We ran AM05 on NbIr3 (space group P63/mmc) and found that its unit cell volume (8 atoms) is 116.9 Å³. When monoclinic AgZrO3 (space group P21, monoclinic) is calculated with DFT-r2SCAN, the unit cell volume (Z = 16) is 1008 Å³ and the volume per atom is 12.60 Å³. We ran r2SCAN+U on hexagonal Na3GdMn3O3(AsO4)3 (space group P63/m, hexagonal) and found that its unit cell volume is 639.5 Å³, its number of atoms in the cell is 50 and its volume per atom is 12.79 Å³. When rhombohedral Y2CTe (space group R-3m, rhombohedral) is calculated with r2SCAN+rVV10, the unit cell volume (hexagonal axes) is 266.2 Å³ and the number of atoms in the cell is 12. When Co5Si3 (space group Cmmm) is calculated with DFT-r2SCAN, the unit cell volume (16 atoms) is 166.2 Å³. When tetragonal Cu2GaAlS4 (space group I-42m, tetragonal) is calculated with DFT (LDA), the unit cell volume is 286.7 Å³ and the number of formula units Z is 2. When monoclinic Sn2MoO7 (space group P21, monoclinic) is calculated with r2SCAN+rVV10, the unit cell volume is 961.6 Å³ and the number of formula units Z is 8. When K2SnCl6 (space group R-3) is calculated with r2SCAN+rVV10, the unit cell volume (hexagonal axes, Z = 3) is 726.6 Å³. When orthorhombic Pt6Cu5Ge (space group Cmmm, orthorhombic) is calculated with DFT-r2SCAN, the unit cell volume (Z = 2) is 327.1 Å³. When monoclinic SnWO4 (space group Cc, monoclinic) is calculated with DFT-r2SCAN, the unit cell volume is 331.0 Å³ and the number of atoms in the cell is 24. We ran PBE+D3(BJ) on trigonal ordered CrW0.5Mo0.5S4 (space group P3m1, trigonal) (remark: doubtful) and found that its unit cell volume is 197.7 Å³ and its number of atoms in the cell is 12. We ran MACE-MPA-0 (machine-learned potential) on rhombohedral Fe3AlGe (space group R-3m, rhombohedral) and found that its unit cell volume (hexagonal axes, 30 atoms) is 400.0 Å³. When anatase-type ZrO2 (space group I41/amd) is calculated with DFT-PBEsol, the unit cell volume (Z = 4) is 170.7 Å³. We ran DFT-PBE on orthorhombic VRhP (space group Pnma, orthorhombic) and found that its unit cell volume (12 atoms) is 158.4 Å³. When L12 TiIr3 (space group Pm-3m, cubic) is calculated with PET-OMat-S (machine-learned potential), the unit cell volume (4 atoms) is 58.19 Å³. We ran PBEsol+D3(BJ) on rhombohedral Sb2STe2 (space group R3m, rhombohedral) and found that its unit cell volume (hexagonal axes, Z = 3) is 404.6 Å³. We ran SevenNet-l3i5 (machine-learned potential) on rhombohedral Sc2AlGaO6 (space group R3, rhombohedral) and found that its unit cell volume (hexagonal axes) is 319.8 Å³ and its number of formula units Z is 3. When orthorhombic Na3VO4 (space group Pmn21, orthorhombic) is calculated with DFT-r2SCAN, the unit cell volume is 233.9 Å³ and the number of formula units Z is 2. We ran BEEF-vdW on monoclinic Ba2P2O7 (space group C2/m, monoclinic) and found that its unit cell volume is 379.4 Å³ and its number of formula units Z is 2. We ran r2SCAN+rVV10 on cubic Li4CuCl3 (space group Pm-3m, cubic) and found that its unit cell volume (Z = 1) is 135.4 Å³. When cubic ScMgRuPt (space group F-43m, cubic) is calculated with DFT-r2SCAN, the unit cell volume is 254.7 Å³ and the number of atoms in the cell is 16. We ran r2SCAN+D3(BJ) on RhNbSe2Te2 (space group Pm) and found that its unit cell volume is 143.8 Å³, its number of formula units Z is 1 and its volume per atom is 23.97 Å³. When hexagonal AlB2 (space group P6/mmm, hexagonal) is calculated with DFT (LDA), the unit cell volume is 24.88 Å³ and the number of formula units Z is 1. We ran DFT-PBEsol on monoclinic NaLi2Y3S6 (space group C2/m, monoclinic) and found that its unit cell volume is 491.9 Å³ and its number of atoms in the cell is 24. When trigonal Rb2CeCl6 (space group P-3m1, trigonal) is calculated with r2SCAN+rVV10, the unit cell volume (Z = 1) is 266.9 Å³. When trigonal AlBN2 (space group P3m1, trigonal) is calculated with PET-MAD-S 1.6 (machine-learned potential), the unit cell volume is 32.83 Å³ and the number of formula units Z is 1. We ran DFT-PBEsol on CuZnHgBS4 (space group I-4) and found that its unit cell volume (16 atoms) is 278.7 Å³. We ran DFT-PBE on rhombohedral KClO3 (space group R3m, rhombohedral) and found that its unit cell volume (hexagonal axes) is 274.8 Å³, its number of atoms in the cell is 15 and its volume per atom is 18.32 Å³. When Bi7Ta3O18 (space group P1) is calculated with r2SCAN+rVV10, the unit cell volume is 802.5 Å³ and the number of formula units Z is 2. When orthorhombic MnFe3Co3 (space group Fmm2, orthorhombic) is calculated with DFT-PBEsol, the unit cell volume is 303.6 Å³ and the number of formula units Z is 4. When α-quartz SiO2 (space group P3221, trigonal) is calculated with DFT-PBEsol, the unit cell volume (Z = 3) is 115.3 Å³. When tetragonal Sr2CoAsN (space group P4/mmm, tetragonal) is calculated with DFT-r2SCAN, the unit cell volume is 106.7 Å³ and the number of formula units Z is 1.